{"compound": "Ca2B2O5", "space_group": "P21/c", "system": "neutral V_{O}, 4e site (0.47, 0.55, 0.6), under O-rich conditions", "method": "r2SCAN", "unrelaxed E_form [eV]": 6.97, "change in net magnetic moment [Bohr magnetons]": 0.0}
{"compound": "wurtzite ZnS", "space_group": "P63mc", "system": "neutral V_{Zn}, Zn-rich growth conditions", "method": "r2SCAN", "unrelaxed E_form [eV]": 4.72}
{"compound": "Cu2GeS3", "space_group": "Imm2", "system": "neutral V_{Cu}, Cu-rich growth conditions", "method": "r2SCAN", "unrelaxed E_form [eV]": 0.66, "change in net magnetic moment [Bohr magnetons]": 0.0}
{"compound": "CaF2", "space_group": "Pnma", "system": "neutral F vacancy, site 4c at 0.48 0.25 0.84, F-rich", "method": "r2SCAN", "unrelaxed E_form [eV]": 7.03, "change in net magnetic moment [Bohr magnetons]": 1}
{"compound": "BaMn2Ge2", "space_group": "I4/mmm", "system": "neutral V_{Ge}, Ge-rich growth conditions", "method": "r2SCAN", "unrelaxed E_form [eV]": 2.34, "change in net magnetic moment [Bohr magnetons]": 0.0}
{"compound": "Nb2GaC MAX phase", "space_group": "P63/mmc", "system": "neutral Ga vacancy, Ga-rich", "method": "r2SCAN", "unrelaxed E_form [eV]": 2.71, "change in net magnetic moment [Bohr magnetons]": 0.0}
{"compound": "Cu2P7", "space_group": "C2/m", "system": "neutral P vacancy, site 4i at 0.47 0 0.64, P-rich", "method": "r2SCAN", "unrelaxed E_form [eV]": 2.27, "change in net magnetic moment [Bohr magnetons]": 1}
{"compound": "TiSb2", "space_group": "I4/mcm", "system": "neutral Ti vacancy, Ti-rich", "method": "r2SCAN", "unrelaxed E_form [eV]": 2.35, "change in net magnetic moment [Bohr magnetons]": 0.0}
{"compound": "rock-salt HgSe", "system": "neutral V_{Hg}, Hg-rich growth conditions", "method": "r2SCAN", "remark": "Another defect let the crystal relax to a form that is 8 meV per atom lower, so the crystal may be unstable, though in a metal so small a gain may come from the sampling of k-points", "unrelaxed E_form [eV]": 1.51}
{"compound": "alpha-IrSn4", "system": "neutral V_{Ir}, Ir-rich growth conditions", "method": "r2SCAN", "unrelaxed E_form [eV]": 2.67, "change in net magnetic moment [Bohr magnetons]": 0.0}
{"compound": "ScFeSi", "space_group": "Pnma", "system": "neutral Fe vacancy, Fe-rich", "method": "r2SCAN", "unrelaxed E_form [eV]": 2.05, "change in net magnetic moment [Bohr magnetons]": 2.7}
{"compound": "pyrite-type SiAs2", "system": "neutral V_{As}, As-rich growth conditions", "method": "r2SCAN", "unrelaxed E_form [eV]": 2.03}